DFT results

At the r²SCAN+D3(BJ) level, oxygen in P4$_{2}$/mnm (remark: doubtful) shows a conventional cell volume (4 atoms) of 66.73 Å³. According to GFN1-xTB (tight binding), CGe$_{2}$Si$_{5}$ in P3m1 has a volume of the conventional unit cell (Z = 1) of 158.2 Å³.